With r2SCAN+rVV10, we obtain for CrNbS5 (P21/m) (at 600 K) a median speed (heat carriers along the worst direction) of 1.6 km/s and a median lifetime (heat carriers along the worst direction) of 17 ps. With r2SCAN+rVV10, we obtain for ordered W₀.₅Mo₀.₅Se₂ (P-3m1) (at 600 K) a median speed (heat carriers along the best direction) of 2.4 km/s and a median lifetime (heat carriers along the best direction) of 21 ps. Calculations on MnSmSbO (P4/nmm) (at 600 K) with DFT-r2SCAN yield a median speed (heat carriers along the best direction) of 1.4 km/s and a median lifetime (heat carriers along the best direction) of 4.5 ps. Calculations on CrIn₂Te₄ (P-3m1) (at 300 K) with r2SCAN+rVV10 yield a median speed (heat carriers along the worst direction) of 0.79 km/s and a median lifetime (heat carriers along the worst direction) of 51 ps.